Computed values

## sodium titanium oxide (NaTi2O4) in Pnma, no. 62
r2SCAN results
bulk elastic modulus: 157 GPa

## CdLiPSe4 in I-4, no. 82
PBEsol results
bulk elastic modulus: 22 GPa

## intermetallic Cu2Au3 in I4/mmm, no. 139
r2SCAN results
bulk elastic modulus: 155 GPa

## AlAsGa2P2 in P-3m1, no. 164
PET-OMAD-S (machine-learned potential) results
bulk elastic modulus: 89 GPa

## scandium titanium nitride (ScTiN2) in R-3m, no. 166
r2SCAN results
bulk elastic modulus: 254 GPa

## PbGe9 in Cm
PBEsol results
bulk elastic modulus: 60 GPa

## C16S2Te in P1, no. 1
r2SCAN+rVV10 results
bulk elastic modulus: 100 GPa

## manganese scandium oxide (Mn2Sc2O7) in Fd-3m, no. 227
r2SCAN results
bulk elastic modulus: 230 GPa

## intermetallic Mo3Ru4Co in Cmm2, no. 35
r2SCAN results
bulk elastic modulus: 289 GPa

## intermetallic Sc3Ir4Zn in P4/mmm, no. 123
r2SCAN results
bulk elastic modulus: 190 GPa

## uranium rhenium carbide (U2Re2C3) in C2/m, no. 12
r2SCAN results
bulk elastic modulus: 170 GPa

## nickel zinc germanide (Ni5Zn2Ge) in I4/mmm, no. 139
r2SCAN results
bulk elastic modulus: 188 GPa

## intermetallic EuPt4In in F-43m, no. 216
r2SCAN results
bulk elastic modulus: 160 GPa

## intermetallic Ag7Zn in Fm-3m, no. 225
r2SCAN results
bulk elastic modulus: 104 GPa

## intermetallic Ti5In2 in C2/m, no. 12
r2SCAN results
bulk elastic modulus: 102 GPa

## F3O2V2 in P-1, no. 2
r2SCAN+U results
bulk elastic modulus: 115 GPa